DFT results

We ran DFT-r2SCAN on RhPd<sub>6</sub>Pt<sub>5</sub> intermetallic (space group Immm) and found that its plasma frequency is 5.68 eV, its r.m.s. Fermi speed is 3.60 ×10⁵ m/s, its ρ<sub>0</sub> × λ is 6.96 ×10⁻¹⁶ Ω m², its minimum plasma energy ħω_p is 5.47 eV, its max. plasma freq. is 5.82 eV and its resistivity–mean free path product along the best axis is 6.80 ×10⁻¹⁶ Ω m².
We ran DFT-r2SCAN on CaLaIr<sub>4</sub>Ga<sub>4</sub> intermetallic (space group P4/mmm) and found that its plasma frequency is 3.65 eV, its r.m.s. Fermi speed is 4.22 ×10⁵ m/s, its ρ<sub>0</sub> × λ is 16.8 ×10⁻¹⁶ Ω m², its minimum plasma energy ħω_p is 3.08 eV, its max. plasma freq. is 4.59 eV and its resistivity–mean free path product along the best axis is 10.4 ×10⁻¹⁶ Ω m².
We ran DFT-r2SCAN on Ba<sub>2</sub>Mg<sub>6</sub>ZnIn intermetallic (space group R-3m) and found that its plasma frequency is 2.55 eV, its r.m.s. Fermi speed is 3.99 ×10⁵ m/s, its ρ<sub>0</sub> × λ is 32.2 ×10⁻¹⁶ Ω m², its minimum plasma energy ħω_p is 1.82 eV, its max. plasma freq. is 2.84 eV and its resistivity–mean free path product along the best axis is 26.3 ×10⁻¹⁶ Ω m².
When Cu9SbAs2S12 (space group I-42m) is calculated with DFT-r2SCAN, the plasma frequency is 0.53 eV, the r.m.s. Fermi speed is 1.89 ×10⁵ m/s, the ρ<sub>0</sub> × λ is 356 ×10⁻¹⁶ Ω m², the minimum plasma energy ħω_p is 0.46 eV, the max. plasma freq. is 0.56 eV and the resistivity–mean free path product along the best axis is 328 ×10⁻¹⁶ Ω m².
When MgTi2FeIr2Ga2 (space group P-4m2) is calculated with DFT-r2SCAN, the plasma frequency is 2.45 eV, the r.m.s. Fermi speed is 2.71 ×10⁵ m/s, the ρ<sub>0</sub> × λ is 23.4 ×10⁻¹⁶ Ω m², the minimum plasma energy ħω_p is 2.40 eV, the max. plasma freq. is 2.47 eV and the resistivity–mean free path product along the best axis is 23.0 ×10⁻¹⁶ Ω m².
We ran DFT-r2SCAN on the barium palladium gallium antimonide BaPd<sub>2</sub>GaSb (space group P4/nmm) and found that its plasma frequency is 3.92 eV, its r.m.s. Fermi speed is 5.10 ×10⁵ m/s, its ρ<sub>0</sub> × λ is 18.1 ×10⁻¹⁶ Ω m², its minimum plasma energy ħω_p is 3.80 eV, its max. plasma freq. is 3.98 eV and its resistivity–mean free path product along the best axis is 17.3 ×10⁻¹⁶ Ω m².
We ran DFT-r2SCAN on ErNi4Cd (space group F-43m) and found that its plasma frequency is 3.74 eV, its r.m.s. Fermi speed is 3.43 ×10⁵ m/s and its ρ<sub>0</sub> × λ is 12.5 ×10⁻¹⁶ Ω m².
We ran DFT-r2SCAN on Co<sub>7</sub>Sn<sub>8</sub> intermetallic (space group P2/m) and found that its plasma frequency is 3.49 eV, its r.m.s. Fermi speed is 4.64 ×10⁵ m/s, its ρ<sub>0</sub> × λ is 20.7 ×10⁻¹⁶ Ω m², its minimum plasma energy ħω_p is 1.97 eV, its max. plasma freq. is 4.75 eV and its resistivity–mean free path product along the best axis is 11.8 ×10⁻¹⁶ Ω m².
We ran r2SCAN+rVV10 on La<sub>8</sub>GeSe<sub>4</sub>S<sub>3</sub> (space group R-3m) and found that its plasma frequency is 3.30 eV, its r.m.s. Fermi speed is 5.14 ×10⁵ m/s, its ρ<sub>0</sub> × λ is 24.7 ×10⁻¹⁶ Ω m², its minimum plasma energy ħω_p is 2.74 eV, its max. plasma freq. is 3.55 eV and its resistivity–mean free path product along the best axis is 21.7 ×10⁻¹⁶ Ω m².
We ran DFT-r2SCAN on Gd<sub>3</sub>In intermetallic (space group Pm-3m) and found that its plasma frequency is 3.02 eV, its r.m.s. Fermi speed is 3.64 ×10⁵ m/s, its ρ<sub>0</sub> × λ is 21.3 ×10⁻¹⁶ Ω m² and its current spin polarisation P is 39 %.
We ran DFT-r2SCAN on Mg<sub>6</sub>PdIn intermetallic (space group P4/mmm) and found that its plasma frequency is 6.34 eV, its r.m.s. Fermi speed is 10.2 ×10⁵ m/s, its ρ<sub>0</sub> × λ is 13.2 ×10⁻¹⁶ Ω m², its minimum plasma energy ħω_p is 6.11 eV, its max. plasma freq. is 6.45 eV and its resistivity–mean free path product along the best axis is 12.7 ×10⁻¹⁶ Ω m².
We ran DFT-r2SCAN on CaC2-type GdC<sub>2</sub> and found that its plasma frequency is 5.96 eV, its r.m.s. Fermi speed is 8.76 ×10⁵ m/s, its ρ<sub>0</sub> × λ is 12.5 ×10⁻¹⁶ Ω m², its minimum plasma energy ħω_p is 5.91 eV, its max. plasma freq. is 6.04 eV and its resistivity–mean free path product along the best axis is 12.0 ×10⁻¹⁶ Ω m².
When the hafnium titanium tantalum nitride Hf<sub>2</sub>TiTaN (space group P4/mmm) is calculated with DFT-r2SCAN, the plasma frequency is 4.36 eV, the r.m.s. Fermi speed is 4.59 ×10⁵ m/s, the ρ<sub>0</sub> × λ is 12.4 ×10⁻¹⁶ Ω m², the minimum plasma energy ħω_p is 4.32 eV, the max. plasma freq. is 4.38 eV and the resistivity–mean free path product along the best axis is 12.3 ×10⁻¹⁶ Ω m².
When RaVSeS<sub>2</sub> (space group Amm2) is calculated with r2SCAN+rVV10, the plasma frequency is 1.48 eV, the r.m.s. Fermi speed is 2.11 ×10⁵ m/s, the ρ<sub>0</sub> × λ is 52.1 ×10⁻¹⁶ Ω m², the minimum plasma energy ħω_p is 0.64 eV, the max. plasma freq. is 2.18 eV and the resistivity–mean free path product along the best axis is 24.6 ×10⁻¹⁶ Ω m².
When Rh<sub>3</sub>Al<sub>4</sub> intermetallic (space group R-3m) is calculated with DFT-r2SCAN, the plasma frequency is 5.40 eV, the r.m.s. Fermi speed is 5.82 ×10⁵ m/s, the ρ<sub>0</sub> × λ is 10.9 ×10⁻¹⁶ Ω m², the minimum plasma energy ħω_p is 4.40 eV, the max. plasma freq. is 5.84 eV and the resistivity–mean free path product along the best axis is 9.09 ×10⁻¹⁶ Ω m².
We ran DFT-r2SCAN on the strontium calcium indium germanide SrCa<sub>2</sub>In<sub>2</sub>Ge (space group Cmcm) and found that its plasma frequency is 2.76 eV, its r.m.s. Fermi speed is 4.97 ×10⁵ m/s, its ρ<sub>0</sub> × λ is 34.1 ×10⁻¹⁶ Ω m², its minimum plasma energy ħω_p is 1.33 eV, its max. plasma freq. is 4.37 eV and its resistivity–mean free path product along the best axis is 14.5 ×10⁻¹⁶ Ω m².